Computed values

Compound & Symmetry & Method & Result \\
\hline
trigonal Al2Ga4O9 & P-3c1, No. 165 & r²SCAN & largest principal effective mass of holes 2.66 m_0; splitting between the top two valence bands at the VBM 0.18 eV; minimum interband spacing to the next-higher band over near-edge electron states 1.10 eV; smallest energy separation to the next band among states near the valence band maximum 0.00 eV; energy separation between the CBM and the opposite-spin conduction band edge 0.00 eV; energy separation between the VBM and the opposite-spin valence band edge 0.00 eV \\
hexagonal Mn3UB2 & P6/mmm, No. 191 & r²SCAN & enthalpy of formation -0.3 eV/atom \\
hexagonal GaTa3C2 & P63/mmc, No. 194 & r²SCAN & crystal density 13.42 g/cm^3; electronic DOS g(EF) 0.085 per eV per atom \\
Rb3FeO2 & P42/mnm & r²SCAN & mean atomic volume 25 Å³ per atom \\
Ga2AlSb3 & Imm2 & GGA-PBEsol & lowest zone-center optical phonon frequency (negative if imaginary) 54.22 cm⁻¹; average lattice thermal conductivity at 300 K 31.41 W m⁻¹ K⁻¹; isotopically pure lattice thermal conductivity κ_pure at 300 K, averaged over x, y and z 32.15 W m⁻¹ K⁻¹ \\
Mg2MnAs2 & P-3m1 & r²SCAN & mean atomic volume 21 Å³ per atom \\
trigonal Nb3TeI4Cl3 & P3m1, No. 156 & HSE & calculated minimum vertical gap between the valence and conduction bands 1.57 eV \\
tetragonal Be12Au & I4/mmm, No. 139 & GGA-PBE & crystal density 4.42 g/cm^3; E_hull (compound itself excluded from the hull) 114 meV per atom; cohesive energy 3.61 eV/atom; electronic DOS g(EF) 0.24 per eV per atom \\